Computed values

formula, space group, theory, result
C3GaY3, Pmma, r2SCAN, unit cell volume 248.5 Å³; number of atoms in the cell 14
BiCdS2Cl, Pnma, r2SCAN, unit cell volume (Z = 4) 483.6 Å³; volume per atom 24.18 Å³